DFT results

GGA-PBEsol gives B2Co3Ho (P6/mmm, hexagonal) a unit cell volume of 62.50 Å³, a number of formula units Z of 1 and a volume per atom of 10.42 Å³.
GGA-PBEsol predicts that GeIn2O (I-42d, tetragonal) has a unit cell volume (Z = 4) of 345.4 Å³ and a volume per atom of 21.59 Å³.
HSE predicts that BaCuSr (I4mm, tetragonal) has a unit cell volume of 235.7 Å³ and a number of atoms in the cell of 6.
GGA-PBE predicts that C2SiTa (P63mc, hexagonal) has a unit cell volume (Z = 2) of 99.79 Å³.
r²SCAN+rVV10 predicts that Dy3K4NdTe8 (R-3m, rhombohedral) has a unit cell volume (hexagonal axes, 48 atoms) of 1694 Å³.
GGA-PBEsol gives B2 CoAl (Pm-3m) a unit cell volume of 22.66 Å³ and a number of formula units Z of 1.
WC gives TaWCo6 (P4/mmm) a unit cell volume (Z = 1) of 91.51 Å³.
PET-OMat-S (machine-learned potential) predicts that Ge6SeSnTe6 (Cm, monoclinic) has a unit cell volume (Z = 2) of 798.3 Å³.
PET-OMat-S (machine-learned potential) predicts that CdHgSeTe (R3m, rhombohedral) has a unit cell volume (hexagonal axes) of 402.6 Å³ and a number of formula units Z of 3.
r²SCAN+rVV10 gives Cs2FO3Ta (Cmmm, orthorhombic) a unit cell volume of 503.7 Å³, a number of atoms in the cell of 28 and a volume per atom of 17.99 Å³.
GGA-PBEsol gives BPd6Sc2 (Fm-3m, cubic) a unit cell volume of 528.2 Å³ and a number of formula units Z of 4.
SOGGA gives SrP6 (Fddd) a unit cell volume (Z = 8) of 1079 Å³.
PET-OMat-S (machine-learned potential) predicts that NaPb5 (P-421m, tetragonal) has a unit cell volume (12 atoms) of 416.9 Å³.
r²SCAN predicts that AuNaO2 (C2/m, monoclinic) has a unit cell volume (Z = 2) of 106.7 Å³.
GGA-PBEsol predicts that BaGe3Pd (I4mm, tetragonal) has a unit cell volume (10 atoms) of 211.3 Å³.
r²SCAN predicts that ClIn (Cmcm, orthorhombic) has a unit cell volume (8 atoms) of 236.1 Å³.